Calculated properties

| compound | symmetry | system | functional | result |
|---|---|---|---|---|
| Y2Ru2Zn | Immm | - | r2SCAN meta-GGA | calculated VBM–CBM gap 0.0 eV |
| Au5Ag | P-62m | +1.5% shear strain between [0001] and [11-20] | PET-OMAD-S (machine-learned potential) | total energy per atom referenced to zero strain 0.350 meV atom⁻¹; shear stress 0.428 GPa |
| Na2CePuS4 | P2/m | - | r2SCAN meta-GGA | average Na Bader charge 0.87 e; average Ce Bader charge 1.87 e; average Pu Bader charge 1.83 e; average S Bader charge -1.36 e |
| PdAuZn6 | P4/mmm | - | r2SCAN meta-GGA | formation energy per atom -0.2 eV per atom |
| Sr3Y2O6 | I4/mmm | electrons in the conduction band | HSE06 with spin–orbit coupling | S (600 K, doping 1e+18 cm⁻³) -467 uV/K; S (600 K, doping 1e+19 cm⁻³) -272 uV/K; S (600 K, doping 1e+20 cm⁻³) -106 uV/K |
| NbRuO4 | Cmmm | 1 + 1 superlattice | DFT (PBEsol) | formation energy per atom -1.9 eV per atom |
| La3SbPN | P21/m | - | r2SCAN+rVV10 | formation energy per atom -1.6 eV per atom |
| ordered In0.25Al0.75P0.5Sb0.5 | Cmm2 | - | SG4 | CBM effective mass 0.19 m_0 |
| Ba2Co2PaO6 | R-3m | - | r2SCAN+U | slope of E_g versus pressure -0.6 meV/GPa; calculated band gap volume deformation potential 0.05 eV; calculated derivative of the smallest direct gap with respect to ln V 0.34 eV; slope of ln(magnetic moment) vs. ln(volume) 0.22; B 90.5 GPa |
| Sc4HfRu | P4/mmm | - | r2SCAN meta-GGA | V_zz(Hf) 10.3 ×10²¹ V/m²; electric field gradient asymmetry η at the hafnium nucleus 0.00; Hf quadrupolar coupling magnitude 839 MHz; highest Hf NQR frequency 180 MHz; V_zz(Ru) 5.40 ×10²¹ V/m²; electric field gradient asymmetry η at the ruthenium nucleus 0.00 |
| TiMo3N4 | Pm-3m | - | r2SCAN meta-GGA | K 286 GPa |
| Rb2SrNpO4 | P2/m | - | r2SCAN meta-GGA | distance to the convex hull 4 meV atom⁻¹; E_coh 5.04 eV per atom; volumetric mass density 6.22 g/cc; ΔE_f with SOC -2.652 eV per atom |